Compound & Space group & Functional & Remark & Result \\
\hline
Hf2Ti3Mn & R-3m, rhombohedral & AM05 & - & volume of the conventional unit cell (hexagonal axes) 302.1 Å³; number of formula units Z 3 \\
CdPb3Se4 & Pm-3m, cubic & optB88-vdW & - & volume of the conventional unit cell 235.3 Å³; number of atoms in the cell 8; volume per atom 29.41 Å³ \\
Rb2NaCrF5 & P4/mmm, tetragonal & r2SCAN+U & - & volume of the conventional unit cell (Z = 1) 154.6 Å³ \\
Ge3Sn3N8 & R-3m, rhombohedral & SevenNet-l3i5 (machine-learned potential) & - & volume of the conventional unit cell (hexagonal axes) 503.8 Å³; number of formula units Z 3; volume per atom 12.00 Å³ \\
BeHg2Zn2Te5 & R3m, rhombohedral & PET-MAD-S 1.6+D3(BJ) (machine-learned potential) & - & volume of the conventional unit cell (hexagonal axes, 30 atoms) 884.1 Å³; volume per atom 29.47 Å³ \\
AcHfIrO6 & P312, trigonal & r2SCAN & - & volume of the conventional unit cell (9 atoms) 133.5 Å³; volume per atom 14.83 Å³ \\
Pb5Se4Te & R3m, rhombohedral & r2SCAN & - & volume of the conventional unit cell (hexagonal axes) 1011 Å³; number of formula units Z 3; volume per atom 33.70 Å³ \\
Zr3NiO & Cmcm, orthorhombic & PBEsol & - & volume of the conventional unit cell 312.2 Å³; number of atoms in the cell 20; volume per atom 15.61 Å³ \\
Ba3Te & C2/m, monoclinic & PET-OMAD-S (machine-learned potential) & - & volume of the conventional unit cell 444.3 Å³; number of formula units Z 2; volume per atom 55.54 Å³ \\
Hf2ZrNbO8 & Pmm2, orthorhombic & PBE & - & volume of the conventional unit cell (Z = 1) 134.2 Å³; volume per atom 11.18 Å³ \\
PdTe2Br6 & P-1, triclinic & HSE06+D3 & doubtful: it relaxed to a cell whose proportions differ from the given one's by over 8% & volume of the conventional unit cell 321.8 Å³; number of atoms in the cell 9; volume per atom 35.75 Å³ \\
MgCd3SeTe3 & R3m, rhombohedral & GAM & - & volume of the conventional unit cell (hexagonal axes, 24 atoms) 858.3 Å³ \\
InGa2N3 & P63mc, hexagonal & SevenNet-l3i5 (machine-learned potential) & - & volume of the conventional unit cell (12 atoms) 157.9 Å³; volume per atom 13.15 Å³ \\
cadmium gallate & P-42m, tetragonal & PBEsol & - & volume of the conventional unit cell (Z = 1) 98.56 Å³ \\
CdSiN2 & I-42d, tetragonal & LDA & - & volume of the conventional unit cell 182.5 Å³; number of formula units Z 4; volume per atom 11.41 Å³ \\
RbK4CuO2Te & P4/mmm, tetragonal & r2SCAN+D4 & - & volume of the conventional unit cell (9 atoms) 263.4 Å³ \\